DFT results

When BaBiS$_{2}$F [P4/nmm, no. 129] is calculated with r²SCAN+rVV10, the unit cell volume is 244.5 Å³, the number of formula units Z is 2 and the volume per atom is 24.45 Å³. When Tl3SbS3 [R3m] is calculated with r²SCAN+rVV10, the unit cell volume (hexagonal axes) is 582.3 Å³ and the number of formula units Z is 3.